DFT results

Task: estimate the r²SCAN result for FeAl3Si2 (Pbcn).
Answer: r2SCAN plasma frequency 2.73 eV, line resistivity at 8 nm linewidth and 300 K (square cross-section, r2SCAN) 53.8 μΩ-cm, ρ_ph(77 K) from Ziman's formula with r2SCAN 7.20 μΩ-cm, τ_Drude (300 K, r2SCAN) 8.8 fs, phonon-limited temperature coefficient of resistivity α (300 K) 0.403 % per K and resistivity anisotropy ρ_max/ρ_min (r2SCAN) 2.89